[r²SCAN] CaRh2Cu4 [I4/mmm]: CIELAB lightness = 79, a* value = 2, colour coordinate b* = 2, CIE 1976 a,b chroma = 3
[r2SCAN+rVV10] K₄S₈ThY₃ [R-3m, No. 166]: CIELAB lightness = 42, a* value = -2, colour coordinate b* = -8, CIE 1976 a,b chroma = 8
[r²SCAN] L21 AlCu₂Mn: CIELAB lightness = 75, a* value = 17, colour coordinate b* = 25, CIE 1976 a,b chroma = 30
[r²SCAN] MnNbTi₃ [C2/m, No. 12]: CIELAB lightness = 81, a* value = 0.00, colour coordinate b* = 0.00, CIE 1976 a,b chroma = 0.00
[r²SCAN] AgMnOSe [P4/nmm, No. 129]: CIELAB lightness = 46, a* value = -6, colour coordinate b* = -15, CIE 1976 a,b chroma = 16
[r²SCAN] full-Heusler InNi₂Ti: CIELAB lightness = 75, a* value = 7, colour coordinate b* = -5, CIE 1976 a,b chroma = 9
[r²SCAN] LaPt2Al [Pnma]: CIELAB lightness = 79, a* value = 1, colour coordinate b* = 3, CIE 1976 a,b chroma = 3
[r²SCAN] AlRuSc₂ [P4/mmm, No. 123]: CIELAB lightness = 77, a* value = 0.00, colour coordinate b* = 1, CIE 1976 a,b chroma = 1
[r²SCAN] HfPt₂Zr₃ [P4mm, No. 99]: CIELAB lightness = 82, a* value = 3, colour coordinate b* = 3, CIE 1976 a,b chroma = 4
[r²SCAN] B11 AgZr: CIELAB lightness = 80, a* value = 3, colour coordinate b* = -7, CIE 1976 a,b chroma = 8
[r²SCAN] CuGe₂Ta [P4/nmm, No. 129]: CIELAB lightness = 79, a* value = 1, colour coordinate b* = 1, CIE 1976 a,b chroma = 1
[r²SCAN] AuGa₁₂La₄ [Im-3m, No. 229]: CIELAB lightness = 87, a* value = -3, colour coordinate b* = 4, CIE 1976 a,b chroma = 5
[r²SCAN] Ga₂Rh₃Ti [P4/mmm, No. 123]: CIELAB lightness = 76, a* value = 0.00, colour coordinate b* = 3, CIE 1976 a,b chroma = 3
[r2SCAN+rVV10] hafnium pentatelluride [Cmcm, No. 63]: CIELAB lightness = 71, a* value = 4, colour coordinate b* = 9, CIE 1976 a,b chroma = 9
[r²SCAN] AgAl₂Ba₂ [C2/c, No. 15]: CIELAB lightness = 77, a* value = -2, colour coordinate b* = 3, CIE 1976 a,b chroma = 3
[r²SCAN] AuGa₂La₈ [C2/m, No. 12]: CIELAB lightness = 84, a* value = 0.00, colour coordinate b* = 0.00, CIE 1976 a,b chroma = 0.00